DFT results

rutile vanadium dioxide in P4$_{2}$/mnm, tetragonal; PBEsol; cell volume V 58.40 Å³; number of atoms in the cell 6; volume per atom 9.733 Å³
TaW in Fd-3m; PET-OMat-S (machine-learned potential); cell volume V (16 atoms) 272.9 Å³; volume per atom 17.06 Å³
Fe$_{6}$Ba$_{2}$O$_{11}$ in C2/m, monoclinic; r2SCAN+U; cell volume V 519.8 Å³; number of atoms in the cell 38
barium nitride in R$\bar{3}$c, rhombohedral; r2SCAN; cell volume V (hexagonal axes, Z = 6) 795.0 Å³